Simulation summary

* GaC$_5$NH$_5$I$_3$ (space group P$\bar{1}$): r2SCAN+rVV10 calculated electronic band gap 3.10 eV
* Sr$_2$Mn$_3$Sb$_2$O$_2$ (space group I4/mmm), (001) surface, outermost layer a half layer of Sr, subsurface MnO$_2$ and, on the other side, outermost layer a half layer of Sr, subsurface Sb: DFT (r2SCAN) γ$_{avg}$ 0.91 J/m², average tensile surface stress (τ$_{11}$ + τ$_{22}$)/2 -0.1 N/m
* HfTi2Ni3PdAs4 (space group Pm): DFT (r2SCAN) ρλ along the worst axis 184 ×10⁻¹⁶ Ω m²
* CdBeSe2 (space group Pna21): DFT (r2SCAN) high-frequency dielectric constant 6.08, ionic contribution to the dielectric constant 3.24, refractive index 2.47, refractive index anisotropy (Δn) 0.065, reflectance in the transparent region below the gap 0.179, α$_e$ 13.3 Å³ per formula unit
* Pd5Pt6Au (space group Immm): DFT (r2SCAN) P(E$_F$) -18 %
* Hf$_6$AuGa (space group Pm$\bar{3}$): DFT (r2SCAN) shear modulus of elasticity 68.9 GPa, Young's modulus E 174 GPa, Poisson's coefficient ν 0.26, density 13.8 g cm⁻³, bulk modulus of elasticity 123 GPa, universal anisotropy index (5G_V/G$_R$ + K$_V$/K$_R$ − 6) 0.42
* NpOBr (space group P4/nmm): r2SCAN+rVV10 valence-band separation E$_{v1}$ − E$_{v2}$ within the VBM spin channel 0.00 eV
* Mg2Sc3MnS8 (space group R-3m), at 3 GPa: hybrid DFT (HSE06) maximum site-projected spin moment 4.006 Bohr magnetons